Simulation summary

## PtPdV6Si4 (Pm, #6), -3% strain applied along the [010] axis
optB88-vdW results
electronic density of states near the Fermi level (within about 0.4 eV): 0.787 states/eV per atom

## AgCu2PS4 (Pmn21, #31), +0.8% strain applied along the [010] axis
DFT (r2SCAN) results
lowest zone-center optical phonon frequency (negative if imaginary): 39.57 1/cm
average high-frequency dielectric constant: 7.824
orientationally averaged refractive index in the long-wavelength limit: 2.797

## Hf5Si3 (P63/mcm, #193), T = 600 K
DFT (r2SCAN) results
remark: metallic, and in good metals electrons carry most of the heat; by r2SCAN, their part is 20 W/(m K) at 300 K; the lattice part leaves out scattering by electrons, so may be too high
phonon thermal conductivity along the a axis: 6.2 W/mK
lattice thermal conductivity κ_l in the b direction: 6.2 W/mK
lattice thermal conductivity κ_l in the c direction: 13 W/mK

## B1 MgO, vacant oxygen site (Vac_O)
r²SCAN with HSE06 band edges results
remark: further charges may be stable
emission FWHM at 300 K for hole capture in charge state 0: 0.72 eV

## InP/CdS0.8125Se0.1875 interface grown on InP(110)
HSE06 + SOC results
ΔE_v (InP relative to CdS0.8125Se0.1875): 0.737 eV
calculated bandgap of InP: 1.38 eV
calculated bandgap of CdS0.8125Se0.1875: 1.91 eV

## La6Co2C (C2/m)
r²SCAN+rVV10 results
ρλ along the worst axis: 40.1 ×10⁻¹⁶ Ω m²
spin polarisation of the current: 9 %

## YFe2GeC (Cmcm, #63)
DFT (r2SCAN) results
Y 4d PDOS at E_F (states/eV/Y atom): 0.22
Fe 3d PDOS at E_F (states/eV/Fe atom): 0.39
Ge 4s PDOS at E_F (states/eV/Ge atom): 0.007
Ge 4p PDOS at E_F (states/eV/Ge atom): 0.15
C 2p PDOS at E_F (states/eV/C atom): 0.093

## Na2PdO3 (C2/m), (10-1) surface, ending in O over Na2PdO, from the bulk band edges
hybrid DFT (HSE06) results
surface ionization potential: 5.76 eV